DFT results

r²SCAN gives Sr2Ga2SiO7 (space group P2_1, #4) a hole mass (at 7° from a) of 5.0 m_e, a hole mass (along b) of 6.2 m_e and a hole mass (at 7° from the normal to the ab plane) of 41 m_e.
r2SCAN+rVV10 predicts that Sr(SeH)Br (space group C2/m, #12) has a hole mass (along b) of 1.3 m_e and a hole mass (along a) of 14 m_e.
r²SCAN gives Sr2NF (space group I41/amd) a hole mass (in the ab plane) of 0.73 m_e and a hole mass (along c) of 12 m_e.
r²SCAN gives Hg3GeS2F6 (space group C2/m, #12) a hole mass (at 4° from c) of 1.5 m_e, a hole mass (at 4° from the normal to the bc plane) of 4.0 m_e and a hole mass (along b) of 5.9 m_e.